Task: estimate the PET-OMat-S (machine-learned potential) result for Si7Ge (P-43m, cubic).
Answer: conventional cell volume 166.1 Å³ and number of formula units Z 1

Q: What does r²SCAN+rVV10 give for SbAs (C2/m, monoclinic)?
A: The conventional cell volume (8 atoms) is 218.7 Å³.

Task: estimate the DFT (PBEsol) result for Sc3Y2InAl3N9 (P31m).
Answer: conventional cell volume (18 atoms) 199.1 Å³

Task: estimate the DFT (r2SCAN) result for Sc3RuRh2Ga3 (P-62m).
Answer: conventional cell volume 148.0 Å³ and number of atoms in the cell 9

Q: What does DFT (r2SCAN) give for Tl2CeP2S7 (P21/c, monoclinic)?
A: The conventional cell volume (Z = 4) is 1265 Å³.

Q: What does r²SCAN+D3(BJ) give for ZrTeS4 (P2/m, monoclinic)?
A: The conventional cell volume is 142.2 Å³, the number of atoms in the cell is 6 and the volume per atom is 23.70 Å³.

Q: What does DFT (LDA) give for PbHfO2S (P4/mmm, tetragonal)?
A: The conventional cell volume (5 atoms) is 82.72 Å³.

Task: estimate the DFT (r2SCAN) result for Zn5Se2Te3 (C2/m, monoclinic).
Answer: conventional cell volume 437.2 Å³ and number of formula units Z 2

Q: What does DFT (r2SCAN) give for TcO3 (Pnma, orthorhombic)?
A: The conventional cell volume (Z = 4) is 200.8 Å³.

Q: What does DFT (r2SCAN) give for Ni3Ga2Ge (Immm)?
A: The conventional cell volume (Z = 4) is 331.9 Å³.

Task: estimate the DFT (r2SCAN) result for ScOs2 (P63/mmc, hexagonal).
Answer: conventional cell volume 198.2 Å³ and number of atoms in the cell 12

Q: What does DFT (PBEsol) give for AuInBi (P63mc, hexagonal)?
A: The conventional cell volume is 156.0 Å³ and the number of formula units Z is 2.